Computed values

Crystal & Symmetry & System & Method & Result \\
\hline
HoPdTl & P-62m & - & r2SCAN & C11 141 GPa; C12 83.8 GPa; C13 78.4 GPa; C33 106 GPa; C44 35.5 GPa \\
CoCsO2 & I-42d & - & r2SCAN+U & atomic volume 17.9 Å³ per atom \\
monoclinic Ga2O3 & - & (Cl_{O}–S_{O}) defect complex & r2SCAN & association energy for Cl_{O}⁺ + S_{O}²⁺ → (Cl_{O}-S_{O})³⁺ (positive = bound) -0.43 eV; association energy for Cl_{O}⁺ + S_{O}⁰ → (Cl_{O}-S_{O})⁺ (positive = bound) 0.01 eV \\
C14H14O5 & P-1 & - & r2SCAN+rVV10 & density-of-states mass of conduction electrons 6.0 mₑ; effective DOS N_c (T = 300 K) 3.6e+20 per cm³; splitting between the lowest and second-lowest conduction bands 0.32 eV; effective mass of a hole (m*_h) 5.6 mₑ; hole DOS effective mass 7.6 mₑ; effective density of states for holes at room temperature 5.2e+20 per cm³ \\
Y3Ag4Zn4 & Immm & - & r2SCAN & ħω_p (intraband, unscreened) 4.83 eV; lowest of the three principal unscreened plasma energies 4.38 eV; lowest plasmon energy 11.63 eV; Q_LSP (−ε′/ε″) at 633 nm 1.1; percentage of solar radiation absorbed by an opaque slab 29 %; visible light transmission (VLT) through a 10 nm film 42 % \\
BNi & I4_1/amd & - & r2SCAN & reflectivity (450 nm) 50 %; reflectivity (550 nm) 53 %; reflectivity (633 nm) 53 %; reflectivity (650 nm) 53 % \\
BaO2F & R3m & - & r2SCAN & a-axis length 4.768 Å; cell parameter along the c axis 9.457 Å \\
CaMo(PO4)2 & C2/m & - & r2SCAN+U & Bader partial charge averaged over Ca sites 1.70 e; Bader partial charge averaged over Mo sites 2.49 e; Bader partial charge averaged over P sites 3.88 e; Bader partial charge averaged over O sites -1.49 e \\
Ag4Al4Sc3 & Immm & - & r2SCAN & bulk elastic modulus 93 GPa \\
B6Ba3O16Si2 & P-1 & - & r2SCAN & nearest-neighbour B–O distance 1.33 Å; nearest-neighbour Si–O distance 1.62 Å; nearest-neighbour Ba–O distance 2.68 Å \\
O12P3RbTi2 & R-3c & - & MS2 & elastic stiffness constant C33 236 GPa; elastic stiffness constant C44 85.1 GPa; elastic stiffness constant C66 54.2 GPa \\
C24H24FeN6O2Se2 & P-1 & - & r2SCAN+rVV10 & m_h* (10° from b*) 8.6 mₑ; m*_h (14° off [101]) 27 mₑ \\
MnV2W & F-43m & - & r2SCAN & color coordinate L* 84; CIELAB a* (+ red, − green) -2; b* (CIELAB color) 5; CIE 1976 a,b chroma 5 \\
Au4CaIn2Sn & R-3m & - & PET-OMat-S (machine-learned potential) & E_f -0.36 eV per atom \\
Rh4ScSn3Sr2 & P-4m2 & - & r2SCAN & resistivity–mean free path product along the worst axis 36.4 ×10⁻¹⁶ Ω m² \\
Cu2LaMgZn2 & P-3m1 & - & HSE06 & average DOS within approximately ±0.2 eV of the Fermi level 0.565 states/eV per atom \\
orthorhombic YFeO3 & Pnma & at 600 K & r2SCAN+U & phonon frequency at 50% of cumulative κ_lat (grain size 100 nm) 80 cm⁻¹; phonon frequency at 90% of cumulative κ_lat (grain size 100 nm) 343 cm⁻¹ \\
delafossite CuAlO2 & R-3m & at 600 K & r2SCAN & phonon thermal conductivity (κ_ph) 25 W/m·K; lattice thermal conductivity without isotope scattering 25 W/m·K; lattice contribution to the thermal conductivity with 100 nm grains 17 W/m·K; phononic thermal diffusivity 6.6 mm²/s; volumetric specific heat at constant volume 3.79 MJ/(m³ K); heat-capacity-weighted relative anharmonic linewidth (% of phonon frequency) 5.4 \\
ordered GeSe0.5S1.5 & Cm & holes & r2SCAN+SOC & thermopower at 600 K for a doping level of 1e+18 cm⁻³ 743 uV/K; thermopower at 600 K for a doping level of 1e+19 cm⁻³ 545 uV/K; thermopower at 600 K for a doping level of 1e+20 cm⁻³ 347 uV/K; thermopower at 600 K for a doping level of 1e+21 cm⁻³ 157 uV/K \\
Ca2Na2O6Re & C2/m & - & r2SCAN shifted to the HSE06 gap & calculated excess of the optical onset over the energy gap 0.24 eV; direct absorption edge (α = 10 μm⁻¹) 1.84 eV; direct contribution to the absorption coefficient at 589 nm 0.26 per μm; photovoltaic efficiency limit of a 0.5 μm film from direct optical transitions 14.0 % \\
AuCl2HK4 & P2/m & - & HSE06 & average K-site bond length (6 nearest neighbors) 3.191 Å \\
Ba2Si7Sr3 & P-62m & - & r2SCAN & resistivity–mean free path product along the worst axis 302 ×10⁻¹⁶ Ω m² \\
F4MoO & C2/c & - & rVV10 & polycrystalline shear modulus in the Voigt-Reuss-Hill approximation 6.90 GPa; E_VRH 17.88 GPa; ν_H 0.296 \\
AlCuS4Zr & Imma & holes & HSE06+SOC & thermopower at 600 K for a doping level of 1e+18 cm⁻³ 651 uV/K; thermopower at 600 K for a doping level of 1e+19 cm⁻³ 454 uV/K; thermopower at 600 K for a doping level of 1e+20 cm⁻³ 261 uV/K; thermopower at 600 K for a doping level of 1e+21 cm⁻³ 97 uV/K \\